Calculations on YFeSi [P4/nmm] with PBEsol+DMFT yield a maximum dynamically screened moment of a d shell in the paramagnetic state of 0.249 Bohr magnetons, a largest instantaneous d-shell magnetic moment of 1.693 Bohr magnetons and a mass enhancement m*/m of 1.250.

Calculations on Ni$_2$Ga$_2$Pb [P$\bar{3}$m1] with PBEsol+DMFT yield a maximum dynamically screened moment of a d shell in the paramagnetic state of 0.006 Bohr magnetons, a largest instantaneous d-shell magnetic moment of 0.954 Bohr magnetons and a mass enhancement m*/m of 1.166.

Calculations on Ti$_3$Rh$_6$Fe$_2$Ni [C2/m] with PBEsol+DMFT yield a maximum dynamically screened moment of a d shell in the paramagnetic state of 2.089 Bohr magnetons and a largest instantaneous d-shell magnetic moment of 2.500 Bohr magnetons.

Calculations on Al$_5$PtCo$_2$ [I4/mmm] with PBEsol+DMFT yield a maximum dynamically screened moment of a d shell in the paramagnetic state of 0.180 Bohr magnetons, a largest instantaneous d-shell magnetic moment of 1.301 Bohr magnetons and a mass enhancement m*/m of 1.273.

Calculations on La3Ni2S6 [I4/mmm] (+1.2% biaxial strain in the (001) plane) with PBEsol+DMFT yield a maximum dynamically screened moment of a d shell in the paramagnetic state of 0.538 Bohr magnetons, a largest instantaneous d-shell magnetic moment of 1.071 Bohr magnetons and a mass enhancement m*/m of 2.915.

With PBEsol+DMFT, we obtain for TiIr2Ni [I-4m2] a maximum dynamically screened moment of a d shell in the paramagnetic state of 0.099 Bohr magnetons, a largest instantaneous d-shell magnetic moment of 1.573 Bohr magnetons and a mass enhancement m*/m of 1.137.

With PBEsol+DMFT, we obtain for CoCu [P-3m1] (at 5 GPa) a maximum dynamically screened moment of a d shell in the paramagnetic state of 0.695 Bohr magnetons, a largest instantaneous d-shell magnetic moment of 1.581 Bohr magnetons and a mass enhancement m*/m of 1.981.

With PBEsol+DMFT, we obtain for AgAu$_2$Fe$_4$ [Cmmm] a maximum dynamically screened moment of a d shell in the paramagnetic state of 2.097 Bohr magnetons and a largest instantaneous d-shell magnetic moment of 2.510 Bohr magnetons.

Calculations on NbWPd$_2$ [Pmmm] with PBEsol+DMFT yield a maximum dynamically screened moment of a d shell in the paramagnetic state of 0.053 Bohr magnetons, a largest instantaneous d-shell magnetic moment of 1.737 Bohr magnetons and a mass enhancement m*/m of 1.060.

Calculations on Cu2Sb-type MnAlGe [P4/nmm] (-0.75% biaxial strain in the (001) plane) with PBEsol+DMFT yield a maximum dynamically screened moment of a d shell in the paramagnetic state of 1.803 Bohr magnetons and a largest instantaneous d-shell magnetic moment of 2.485 Bohr magnetons.

With PBEsol+DMFT, we obtain for TiAuIn$_2$ [P4/mmm] a maximum dynamically screened moment of a d shell in the paramagnetic state of 0.274 Bohr magnetons, a largest instantaneous d-shell magnetic moment of 1.714 Bohr magnetons and a mass enhancement m*/m of 1.239.

Calculations on La$_2$Cu$_2$O$_5$ [Pbam] with PBEsol+DMFT yield a maximum dynamically screened moment of a d shell in the paramagnetic state of 0.779 Bohr magnetons and a largest instantaneous d-shell magnetic moment of 0.921 Bohr magnetons.

With PBEsol+DMFT, we obtain for ZnVN$_2$ [R$\bar{3}$m] (with the lattice vectors of MgVN$_2$) a maximum dynamically screened moment of a d shell in the paramagnetic state of 0.381 Bohr magnetons, a largest instantaneous d-shell magnetic moment of 1.671 Bohr magnetons and a mass enhancement m*/m of 1.446.

With PBEsol+DMFT, we obtain for NbCoNiAl [P4/nmm] a maximum dynamically screened moment of a d shell in the paramagnetic state of 0.587 Bohr magnetons, a largest instantaneous d-shell magnetic moment of 1.717 Bohr magnetons and a mass enhancement m*/m of 1.832.

With PBEsol+DMFT, we obtain for HfCrN [P4/nmm] a maximum dynamically screened moment of a d shell in the paramagnetic state of 0.342 Bohr magnetons, a largest instantaneous d-shell magnetic moment of 2.013 Bohr magnetons and a mass enhancement m*/m of 1.385.

Calculations on TaNiSb [P6$_3$/mmc] with PBEsol+DMFT yield a maximum dynamically screened moment of a d shell in the paramagnetic state of 0.053 Bohr magnetons, a largest instantaneous d-shell magnetic moment of 0.968 Bohr magnetons and a mass enhancement m*/m of 1.104.